Simulation summary

Within r2SCAN+SOC, trigonal Y3NiGa3Sn2 (P31m) is found to have a density of electronic states g(E) within roughly 0.4 eV on either side of the Fermi level of 0.441 states/eV per atom. Within DFT (r2SCAN), ScAsTe (P4/nmm) is found to have a V/N of 22.4 Å³ per atom. Within r2SCAN+rVV10 with independent particles and HSE06's gap, where absorption reaches 1 per μm, orthorhombic Nb2I5Br (Pmmn) (gap: HSE06, wavelength: 589, thickness: 30) (remark: by direct transitions alone, 0.18 eV above the indirect gap) is found to have an optical absorption edge taken at α = 1 μm⁻¹ of 1.35 eV. orthorhombic LaGdZr2O7 (Imma) was studied in DFT (r2SCAN), where its electron density-of-states effective mass equals 0.93 m_0, its effective conduction band density of states (300 K) equals 2.2e+19 cm^-3, its CB1–CB2 separation within the CBM spin channel equals 0.33 eV, its effective mass of a hole (m*_h) equals 2.0 m_0, its hole density-of-states effective mass equals 4.7 m_0 and its VB effective density of states at room temperature equals 2.6e+20 cm^-3. HfZrPdAg (P4mm) was studied in DFT (r2SCAN), where its avg. Bader vol. (Hf) equals 16.8 Å^3, its avg. Bader vol. (Zr) equals 18.1 Å^3, its avg. Bader vol. (Pd) equals 20.4 Å^3 and its avg. Bader vol. (Ag) equals 20.1 Å^3. hexagonal CsUS3 (P6_3/mmc) was studied in r2SCAN+rVV10 shifted to the HSE06 gap, where its RI at 589 nm (polarization ⊥ c) equals 2.33 and its refractive index n in the crystallographic c direction at λ = 589 nm equals 3.08. Within DFT (r2SCAN), cubic Zr3Ta3N (Fd-3m) is found to have a Re(ε) at 633 nm of -1.7 and an imaginary part of the dielectric function at 633 nm of 21. hexagonal La2Co12P7 (P-6) was studied in DFT (r2SCAN), where its magnetisation μ_0M equals 0.42 T and its Fermi-level spin polarization equals 76 %. rhombohedral Fe3NbV2(PO4)6 (R3) was studied in hybrid DFT (HSE06), where its calculated band gap equals 1.60 eV. Within DFT (r2SCAN), triclinic Gd(SeO3)F (P-1) is found to have an electron density-of-states effective mass of 6.0 m_0, an effective conduction band density of states (300 K) of 3.7e+20 cm^-3, a CB1–CB2 separation within the CBM spin channel of 0.02 eV, an energy offset to the CBM of the other spin channel of 0.22 eV, an effective mass of a hole (m*_h) of 2.4 m_0 and a hole density-of-states effective mass of 2.6 m_0. The 189Os Mössbauer effect in monoclinic Li4ScOsO6 (C2) was studied in DFT (r2SCAN), where its Os IS (vs. 189Ir source) equals -0.09 mm/s. orthorhombic Ta4Ga2N (Pbam) was studied in DFT (r2SCAN), where its second-order elastic constant C11 equals 329 GPa, its second-order elastic constant C12 equals 156 GPa, its second-order elastic constant C13 equals 158 GPa, its second-order elastic constant C22 equals 350 GPa, its second-order elastic constant C23 equals 142 GPa and its second-order elastic constant C33 equals 321 GPa. Fm-3m Pt(100) on I41/amd ScVO4(101) was studied in r2SCAN+rVV10 with HSE06 band edges (remark: this method failed a lab check: a barrier's change between two metals on one substrate), where its φ_Bn equals 1.08 eV and its φ_Bp equals 3.06 eV. Within DFT (r2SCAN), orthorhombic Au7In2Bi (Cmmm) is found to have a Fermi-level density of states g(E_F) in the presence of SOC of 0.36 per eV per atom. Within DFT (r2SCAN), orthorhombic AgCrZrSe4 (Imma) is found to have a shear modulus of 20.4 GPa, a Young's modulus E of 55.6 GPa, a Poisson's coefficient ν of 0.36, a crystal density of 5.66 g/cm³, a bulk modulus −V(∂P/∂V) of 67.1 GPa and a universal anisotropy of 0.72. cubic Ba2HfTiO6 (Fm-3m) was studied in DFT (r2SCAN), where its V/N equals 13.6 Å³ per atom.